bilayer of GaNH₃F₃ / r2SCAN+rVV10 / interlayer gap between outermost atomic planes 1.54 angstrom